Calculations on the (010) surface of La3Ge2Si (Pnma) with r2SCAN meta-GGA (remark: on (010), next to La and Si, at a higher saddle than the lowest, with the bond at 1.45 Å) yield a transition-state energy for splitting N2 in r2SCAN of -0.13 eV.